DFT results

Within r²SCAN+rVV10, Cr5Fe3 intermetallic in Cmmm, No. 65 is found to have a cell volume (16 atoms) of 180.7 Å³.
YAgTeSe in Cmm2, No. 35 was studied in GGA-PBEsol, where its cell volume V (16 atoms) equals 410.8 Å³.
silver hafnium phosphide (Ag2HfP2) in P-3m1, No. 164 was studied in HSE03, where its unit cell volume equals 92.25 Å³, its number of formula units Z equals 1 and its volume per atom equals 18.45 Å³.
Within vdW-DF2, Cu2Al2SeSTe2 in C2, No. 5 is found to have a unit cell volume of 419.4 Å³, a number of formula units Z of 2 and a volume per atom of 26.21 Å³.
Within r²SCAN, NaTaSi2P4 in R3m, No. 160 is found to have a volume of the conventional unit cell (hexagonal axes, 24 atoms) of 448.8 Å³.
lanthanum nickel palladium arsenide (La2NiPd4As3) in P-4m2, No. 115 was studied in r²SCAN, where its volume of the conventional unit cell equals 190.5 Å³, its number of atoms in the cell equals 10 and its volume per atom equals 19.05 Å³.
Within PET-OMat-S (machine-learned potential), Ag6STeCl2 in C2, No. 5 is found to have a unit cell volume of 493.9 Å³ and a number of atoms in the cell of 20.
Within r²SCAN+rVV10, Ca6MnBi3N2 in I4/mmm is found to have a cell volume of 577.2 Å³ and a number of atoms in the cell of 24.
Mn6IrPd intermetallic in P-6m2, No. 187 was studied in GGA-PBEsol, where its cell volume equals 90.53 Å³ and its number of atoms in the cell equals 8.
Within MACE-MPA-0 (machine-learned potential), hafnium tantalum nitride (HfTa3N4) in P-6m2, No. 187 is found to have a cell volume V of 87.32 Å³, a number of atoms in the cell of 8 and a volume per atom of 10.92 Å³.
Within DFT-LDA, Al4PAs3 in Cm, No. 8 is found to have a volume of the unit cell of 350.8 Å³ and a number of formula units Z of 2.
Within DFT-LDA, HfVW2 intermetallic in F-43m, No. 216 is found to have a volume of the conventional unit cell of 250.3 Å³ and a number of formula units Z of 4.
zinc oxide (ZnO) in F-43m, No. 216 was studied in vdW-DF-cx, where its unit cell volume equals 96.54 Å³ and its number of formula units Z equals 4.
Within GGA-PBE, indium oxide (In2O3) in P-3m1, No. 164 is found to have a unit cell volume of 65.57 Å³ and a number of formula units Z of 1.
aluminum titanium nitride (AlTi4N3) in P63/mmc, No. 194 was studied in r²SCAN-L, where its cell volume V equals 179.8 Å³, its number of atoms in the cell equals 16 and its volume per atom equals 11.24 Å³.
Within r²SCAN, LaPdSn intermetallic in F-43m, No. 216 is found to have a unit cell volume (Z = 4) of 323.2 Å³.
Mg3Zr intermetallic in P4/mmm, No. 123 was studied in GGA-PBEsol, where its unit cell volume (4 atoms) equals 87.11 Å³.
SnSb3 in R-3m was studied in r²SCAN, where its volume of the unit cell (hexagonal axes, Z = 6) equals 740.4 Å³ and its volume per atom equals 30.85 Å³.
Cs3AuC4N4 in R3c, No. 161 was studied in HSE, where its cell volume (hexagonal axes, 72 atoms) equals 1918 Å³ and its volume per atom equals 26.64 Å³.
Within PET-MAD-S 1.6+D3(BJ) (machine-learned potential), barium strontium titanium oxide (BaSrTi2O6) in I4mm, No. 107 is found to have a conventional cell volume (20 atoms) of 245.8 Å³ and a volume per atom of 12.29 Å³.
Within PBE+U, cesium copper chromium fluoride (CsCuCrF6) in C2/c, No. 15 is found to have a unit-cell volume of 585.0 Å³ and a number of atoms in the cell of 36.
Within EAM (force field), TaMo3 in P4/mmm is found to have a cell volume V (4 atoms) of 64.43 Å³.
tungsten gallium telluride (W4GaTe8) in F-43m, No. 216 was studied in PET-MAD-S 1.6 (machine-learned potential), where its unit cell volume equals 1307 Å³, its number of atoms in the cell equals 52 and its volume per atom equals 25.14 Å³.
ordered Sn0.1Si0.9 in R3m, No. 160 was studied in MACE-MPA-0 (machine-learned potential), where its volume of the conventional unit cell (hexagonal axes) equals 655.1 Å³, its number of atoms in the cell equals 30 and its volume per atom equals 21.84 Å³.
Within r²SCAN+rVV10, Cs8Fe2O3Se4 in P-3m1 is found to have a cell volume (17 atoms) of 565.4 Å³ and a volume per atom of 33.26 Å³.
Within r²SCAN, BAl4PAs4 in Cm is found to have a cell volume of 412.7 Å³ and a number of atoms in the cell of 20.
Li5Ni2Co3O10 in P-1 was studied in r²SCAN+U, where its cell volume V (Z = 1) equals 164.8 Å³.
titanium iridium phosphide (TiIrP) in F-43m, No. 216 was studied in PET-OMAD-S (machine-learned potential), where its unit-cell volume equals 189.7 Å³ and its number of formula units Z equals 4.
Within HISS, Si2GeP4 in Imma, No. 74 is found to have a unit cell volume of 484.5 Å³ and a number of atoms in the cell of 28.
GeAs2Te4 in C2/m, No. 12 was studied in vdW-DF3-opt2, where its unit cell volume equals 398.4 Å³ and its number of atoms in the cell equals 14.
Within SevenNet-l3i5+D3(BJ) (machine-learned potential), GeSiO4 in F222 is found to have a cell volume V of 723.5 Å³ and a number of formula units Z of 8.
Within MACE-MPA-0 (machine-learned potential), scandium platinum germanide (ScPt2Ge) in Cmcm, No. 63 is found to have a volume of the unit cell (16 atoms) of 271.3 Å³.